Within r²SCAN, Ni4Pt3 [Immm] is found to have an interband part of Im ε(ω) at a photon energy of 3 eV of 12 and an interband part of Im ε(ω) at a photon energy of 5 eV of 5.2.

Within r²SCAN, sulvanite-type Cu<sub>3</sub>TaS<sub>4</sub> [P-43m] (T/K = 600) is found to have a median phonon MFP for thermal transport of 34 nm, a median v<sub>g</sub> of heat-carrying phonons of 1.9 km/s and a κ-weighted median phonon relaxation time of 10 ps.

Within r2SCAN+rVV10, Cs2PoI6 [Fm-3m] is found to have an elastic modulus c<sub>11</sub> of 20.3 GPa, an elastic modulus c<sub>12</sub> of 10.3 GPa and an elastic modulus c<sub>44</sub> of 9.3 GPa.

LiCaBr3 [P21/m] was studied in r2SCAN+rVV10 shifted to the HSE06 gap, where its lowest photon energy with direct absorption coefficient α<sub>dir</sub> ≥ 1 μm⁻¹ equals 6.27 eV, its calculated absorption threshold measured from the band-gap energy equals 0.30 eV, its lowest photon energy with direct absorption coefficient α<sub>dir</sub> ≥ 10 μm⁻¹ equals 6.66 eV, its linear absorption coefficient (direct transitions, 589 nm) equals 0.00 per μm and its η<sub>max</sub> of an ideal 0.5 μm thick solar cell (direct transitions only) equals 0.0 %.

The (010) face of orthorhombic Ba<sub>2</sub>Sc<sub>2</sub>O<sub>5</sub> [Pbam] was studied in r²SCAN, where its surface energy γ equals 0.78 J m⁻².

Within r2SCAN+rVV10, monoclinic La<sub>2</sub>Pd<sub>2</sub>S<sub>5</sub> [P2<sub>1</sub>/m] is found to have a net magnetic moment μ of 0.00 μB per atom.

Within r2SCAN and r2SCAN+rVV10, monoclinic In<sub>2</sub>Se<sub>2</sub>S [C2/m] is found to have a static ε<sub>r</sub> of 12.3.

Within r2SCAN+U, cubic Tl<sub>2</sub>NiVF<sub>6</sub> [Fm-3m] is found to have a heat of formation of -2.39 eV per atom.

Within r2SCAN+rVV10, Sc5Te4 [I4/m] (remark: elastically unstable) is found to have an elastic modulus c<sub>11</sub> of 51.3 GPa, an elastic modulus c<sub>12</sub> of 55.5 GPa, an elastic modulus c<sub>13</sub> of 28.7 GPa, an elastic modulus c<sub>33</sub> of 90.4 GPa, an elastic modulus c<sub>44</sub> of 22.5 GPa and an elastic modulus c<sub>66</sub> of 16.7 GPa.

Within r2SCAN+D4, 2H-TaSe2 [P63/mmc] is found to have an energy of exfoliation of 17.7 meV/Å² and an exfoliation energy E<sub>exf</sub> (dispersion term omitted) of 5.2 meV/Å².

Im-3m Li(110) on Pm-3m Ti3AlN(100) was studied in r2SCAN+rVV10, where its ideal work of separation equals 1.79 J m⁻², its shortest distance across the interface equals 2.93 angstrom and its CPD equals -0.842 eV.

tetragonal V<sub>2</sub>CoNiIr<sub>2</sub>Al<sub>2</sub> [P-4m2] was studied in r²SCAN, where its magnetic moment at the V site equals 0.84 μ_B, its magnetic moment at the Co site equals 1.62 μ_B and its magnetic moment at the Ni site equals 0.71 μ_B.